| formula | symmetry | system | experimental value | functional | remark | result |
|---|---|---|---|---|---|---|
| ordered PbZr<sub>0.75</sub>Ti<sub>0.25</sub>O<sub>3</sub> | Pm | (010) facet, half a plane of O termination above PbZrO, from the bulk band edges | - | hybrid DFT (HSE06) | - | surface ionization energy 6.85 eV |
| open-framework Si (Si24) | - | (010) facet, half a plane of Si termination above Si, from the bulk band edges | Si (Fd-3m): surface ionisation energy 5.1 eV (sum of gap and electron affinity) | DFT (r2SCAN) | - | surface ionization energy 4.62 eV |
| Cd1 Cu2 S2 Se2 Si1 | C2 | (101) facet, Cd1 Cu2 S2 Se2 Si1 termination above Cd1 Cu2 S2 Se2 Si1, from the bulk band edges | - | hybrid DFT (HSE06) | - | surface ionization energy 6.00 eV |
| Cu2 Se2 Si1 Te2 Zn1 | Fmm2 | (100) facet, half a plane of Cu termination above Se, from the bulk band edges | - | DFT (r2SCAN) | - | surface ionization energy 4.96 eV |
| F7 Sr1 Ta1 | P2<sub>1</sub>/m | (001) facet, half a plane of F termination above half a plane of F and TaF<sub>2</sub>, from the bulk band edges | - | DFT (r2SCAN) | - | surface ionization energy 10.17 eV |
| Bi1 Sb3 Se1 Te5 | - | 2D sheet | - | DFT (PBEsol) | doubtful | ionization energy 5.02 eV |
| Ca1 La2 Mo1 O6 | P2<sub>1</sub>/c | (010) facet, O termination above O and LaO, from the bulk band edges | - | r2SCAN+U | - | surface ionization energy 4.19 eV |
| Br5 Te4 U1 | P-1 | (010) facet, Br termination above Br and Te, from the bulk band edges | - | r2SCAN+rVV10 | - | surface ionization energy 6.03 eV |
| Ru2 Si1 Ti1 | Fm-3m | (111) facet, Ti termination above Ru, from the bulk band edges | - | DFT (r2SCAN) | - | surface ionization energy 2.84 eV |
| Cd1 Cu2 S1 Se3 Si1 | Pmn2<sub>1</sub> | (010) facet | - | DFT (r2SCAN) | - | surface ionization energy 5.14 eV |
| RbKSe5 | Cm | (010) surface, 21.0 Å film | - | DFT (r2SCAN) | - | surface ionization energy 4.53 eV |
| Pb1 S2 Sn1 | - | thin film exposing the (10-10) face, about 8 Å thick ({211} on the underlying cubic axes), with Sr for the outermost Pb | - | hybrid DFT (HSE06) | - | ionization energy 3.65 eV |
| Sc2CrF8 | C2/m | (221) surface, ending in F (out of CrF2) over 2 F, Sc (out of ScF) and ScF, from the bulk band edges | - | hybrid DFT (HSE06) | - | surface ionization energy 6.36 eV |
| Bi1 I1 Se1 | P2<sub>1</sub>/m | 2D sheet, 2 layers | Bi1 I1 Se1 (Pnma): surface ionisation energy 6.3 eV (approximate; BiOI contamination observed on sample surface) | DFT (LDA) | - | surface ionization energy 6.22 eV |
| S1 Te1 W1 | - | 2D sheet | - | hybrid DFT (HSE06) | - | ionization energy 5.33 eV |
| F12 Ga5 H6 O6 Tl1 | P-1 | (10-2) facet | - | DFT (r2SCAN) | - | surface ionization energy 8.68 eV |